DFT results

Rh2CuSi in Fm-3m was studied in DFT (r2SCAN) (remark: metallic, and in good metals electrons carry most of the heat), where its electronic thermal conductivity by Wiedemann Franz at 300 K equals 130 W/(m K), its bulk over shear modulus equals 2.84, its longitudinal sound speed equals 6.06 km/s, its transverse sound speed equals 2.96 km/s, its mean sound speed equals 3.33 km/s, its Debye temperature equals 428 K and its minimum lattice thermal conductivity equals 1.2 W/(m K).